compound	symmetry	theory	remark	result
NdIr3B2	P6/mmm	PBEsol	other calculations of this phase find no net moment	total magnetic moment 3.33 μB/formula unit
Cs3VF5	P63/mcm	r²SCAN+U	-	total magnetic moment 0.00 μB/formula unit
La3Co4Pt2Ge6	P4mm	PBE	another spin order may be lower	magnetic moment 1.38 μB/formula unit
Y2Ru2O7	Fd-3m	mTASK	other calculations of this phase find no net moment	total magnetic moment 4.00 μB per formula unit
Sc5Ge2	C2/c	r2SCAN	the magnetic order is undecided	net moment 0.00 μB/formula unit
VO2(B)	-	HSE06	the magnetic order is undecided	net moment 0.00 μB/formula unit
Ga2Se3	C2/m	r²SCANh	-	magnetic moment per formula unit 0.00 μB
SbPO4	P21/m	r2SCAN	-	total magnetic moment 0.00 μB per formula unit
Y2Mo2O7	Fd-3m	r2SCAN	-	magnetic moment 4.00 μB/formula unit
Hg2GeSe4	I-42m	HSEsol	-	magnetic moment 0.00 μB/formula unit
cubic Ca3AsN	-	PBE	-	magnetic moment 0.00 μB per formula unit
CrBiTe2	R-3m	r2SCAN	-	total magnetic moment per formula unit 0.00 μB
Pu2ZnPd3	R-3m	r2SCAN	another spin order may be lower	total magnetic moment 11.68 μB/formula unit
BaLa2PtO5	P4/mbm	r2SCAN	-	magnetic moment 0.00 μB/formula unit
La3As2	P-3m1	r²SCAN+rVV10	-	total magnetic moment per formula unit 0.54 μB
SrDy2O4	Pnma	PBE0	4f moments left out	net magnetic moment 0.00 μB per formula unit